Calculated properties

According to r2SCAN+rVV10 shifted to the HSE06 gap, Na8Sb2S in C2/m, no. 12 has a calculated onset above band gap of 0.37 eV, an onset of direct absorption at 10 per μm of 2.34 eV, a direct absorption at 589 nm of 7.3 per μm and an efficiency of an ideal solar cell 0.5 μm thick by direct absorption of 23.9 %.
According to r2SCAN+rVV10 shifted to the HSE06 gap, BaYAgSe3 in Cmcm has a calculated onset above band gap of 0.43 eV, an onset of direct absorption at 10 per μm of 3.60 eV, a direct absorption at 589 nm of 0.00 per μm and an efficiency of an ideal solar cell 0.5 μm thick by direct absorption of 9.0 %.
At the r2SCAN shifted to the HSE06 gap level, the calcium cerium zirconium nitride Ca2CeZrN4 in P2/m, no. 10 shows a calculated onset above band gap of 0.13 eV, an onset of direct absorption at 10 per μm of 2.32 eV, a direct absorption at 589 nm of 3.2 per μm and an efficiency of an ideal solar cell 0.5 μm thick by direct absorption of 23.1 %.
At the r2SCAN+rVV10 shifted to the HSE06 gap level, HfVAt6 in P-31m shows a calculated onset above band gap of 0.15 eV, an onset of direct absorption at 10 per μm of 2.44 eV, a direct absorption at 589 nm of 0.00 per μm and an efficiency of an ideal solar cell 0.5 μm thick by direct absorption of 14.0 %.
At the r2SCAN shifted to the HSE06 gap level, the cesium cadmium palladium fluoride CsCdPdF6 in Imma, no. 74 shows a calculated onset above band gap of 0.25 eV, an onset of direct absorption at 10 per μm of 2.84 eV, a direct absorption at 589 nm of 0.00 per μm and an efficiency of an ideal solar cell 0.5 μm thick by direct absorption of 9.5 %.
According to r2SCAN shifted to the HSE06 gap, Li3Cr2PuSe6 in C2/m has a calculated onset above band gap of 0.39 eV, an onset of direct absorption at 10 per μm of 1.66 eV, a direct absorption at 589 nm of 15 per μm and an efficiency of an ideal solar cell 0.5 μm thick by direct absorption of 21.7 %.
According to r2SCAN shifted to the HSE06 gap + SOC, CsAtO3 in R3m has a calculated onset above band gap of 0.00 eV, an onset of direct absorption at 10 per μm of 3.28 eV, a direct absorption at 589 nm of 0.00 per μm and an efficiency of an ideal solar cell 0.5 μm thick by direct absorption of 15.1 %.
According to r2SCAN+rVV10 shifted to the HSE06 gap, CsNdMgTe3 in Cmcm (remark: 4f levels left out) has a calculated onset above band gap of 0.14 eV, an onset of direct absorption at 10 per μm of 2.82 eV, a direct absorption at 589 nm of 0.00 per μm and an efficiency of an ideal solar cell 0.5 μm thick by direct absorption of 13.1 %.
According to r2SCAN+rVV10 shifted to the HSE06 gap, PbYSbI2 in P3m1 has a calculated onset above band gap of 0.98 eV, an onset of direct absorption at 10 per μm of 2.60 eV, a direct absorption at 589 nm of 0.00 per μm and an efficiency of an ideal solar cell 0.5 μm thick by direct absorption of 6.7 %.
At the r2SCAN shifted to the HSE06 gap level, LiGd2RuO6 in P21/c shows a calculated onset above band gap of 0.14 eV, an onset of direct absorption at 10 per μm of 3.11 eV, a direct absorption at 589 nm of 0.00 per μm and an efficiency of an ideal solar cell 0.5 μm thick by direct absorption of 8.2 %.
At the r2SCAN+rVV10 shifted to the HSE06 gap level, GaCuTeSe in I2_12_12_1, no. 24 shows a calculated onset above band gap of 0.04 eV, an onset of direct absorption at 10 per μm of 2.29 eV, a direct absorption at 589 nm of 6.9 per μm and an efficiency of an ideal solar cell 0.5 μm thick by direct absorption of 31.3 %.
According to r2SCAN+rVV10 shifted to the HSE06 gap, NaAgMnTe2 in P3m1 has a calculated onset above band gap of 0.13 eV, an onset of direct absorption at 10 per μm of 2.72 eV, a direct absorption at 589 nm of 3.6 per μm and an efficiency of an ideal solar cell 0.5 μm thick by direct absorption of 24.1 %.
At the r2SCAN shifted to the HSE06 gap + SOC level, GeSb2Te4 in Pbam shows a calculated onset above band gap of 0.54 eV, an onset of direct absorption at 10 per μm of 1.12 eV, a direct absorption at 589 nm of 41 per μm and an efficiency of an ideal solar cell 0.5 μm thick by direct absorption of 6.8 %.
According to r2SCAN shifted to the HSE06 gap, the silver copper indium sulfide AgCuIn10S16 in P-4m2, no. 115 has a calculated onset above band gap of 1.25 eV, an onset of direct absorption at 10 per μm of 3.01 eV, a direct absorption at 589 nm of 0.86 per μm and an efficiency of an ideal solar cell 0.5 μm thick by direct absorption of 16.4 %.
According to r2SCAN shifted to the HSE06 gap, the lithium uranium sulfide Li4US5 in I4/m, no. 87 has a calculated onset above band gap of 0.01 eV, an onset of direct absorption at 10 per μm of 2.17 eV, a direct absorption at 589 nm of 2.7 per μm and an efficiency of an ideal solar cell 0.5 μm thick by direct absorption of 20.9 %.
According to r2SCAN+rVV10 shifted to the HSE06 gap, the protactinium plutonium chloride PaPuCl5 in P2_1/m, no. 11 has a calculated onset above band gap of 0.00 eV, a direct absorption at 589 nm of 7.1 per μm and an efficiency of an ideal solar cell 0.5 μm thick by direct absorption of 22.7 %.
According to r2SCAN+rVV10 shifted to the HSE06 gap, the cadmium telluride CdTe in Pnma, no. 62 has a calculated onset above band gap of 0.55 eV, an onset of direct absorption at 10 per μm of 2.39 eV, a direct absorption at 589 nm of 5.5 per μm and an efficiency of an ideal solar cell 0.5 μm thick by direct absorption of 17.7 %.
At the r2SCAN shifted to the HSE06 gap + SOC level, the calcium bismuth selenide CaBi2Se4 in Cmcm, no. 63 shows a calculated onset above band gap of 0.25 eV, an onset of direct absorption at 10 per μm of 1.44 eV, a direct absorption at 589 nm of 39 per μm and an efficiency of an ideal solar cell 0.5 μm thick by direct absorption of 10.2 %.
At the r2SCAN shifted to the HSE06 gap level, Ga3In2P3S3 in Pmm2, no. 25 shows a calculated onset above band gap of 0.57 eV, an onset of direct absorption at 10 per μm of 3.55 eV, a direct absorption at 589 nm of 0.00 per μm and an efficiency of an ideal solar cell 0.5 μm thick by direct absorption of 9.6 %.
According to r2SCAN+rVV10 shifted to the HSE06 gap, the thallium actinium protactinium sulfide TlAc2PaS6 in R3, no. 146 has a calculated onset above band gap of 0.30 eV, an onset of direct absorption at 10 per μm of 3.08 eV, a direct absorption at 589 nm of 0.00 per μm and an efficiency of an ideal solar cell 0.5 μm thick by direct absorption of 7.8 %.
According to r2SCAN+U shifted to the HSE06 gap, SrMn3O13P3 in P2_1/m, no. 11 has a calculated onset above band gap of 0.30 eV, a direct absorption at 589 nm of 0.00 per μm and an efficiency of an ideal solar cell 0.5 μm thick by direct absorption of 7.5 %.
At the r2SCAN+U shifted to the HSE06 gap level, the thulium uranium oxide Tm3U2O10 in C2/m, no. 12 (remark: 4f levels left out) shows a calculated onset above band gap of 0.16 eV.
At the r2SCAN shifted to the HSE06 gap level, Ca2OsO6 in P42/mnm shows a calculated onset above band gap of 0.31 eV, an onset of direct absorption at 10 per μm of 2.53 eV, a direct absorption at 589 nm of 0.0092 per μm and an efficiency of an ideal solar cell 0.5 μm thick by direct absorption of 13.9 %.
At the r2SCAN+rVV10 shifted to the HSE06 gap level, the potassium erbium scandium telluride K3ErSc2Te6 in C2/m, no. 12 (remark: 4f levels left out) shows a calculated onset above band gap of 0.74 eV, an onset of direct absorption at 10 per μm of 2.54 eV, a direct absorption at 589 nm of 0.00 per μm and an efficiency of an ideal solar cell 0.5 μm thick by direct absorption of 8.9 %.